Computed values

CsNpO₄ (cesium neptunium oxide) in P2₁/c, no. 14, 237Np Mössbauer parameters
functional: r2SCAN
site-averaged isomer shift δ_IS (rel. to NpAl₂): -76 mm/s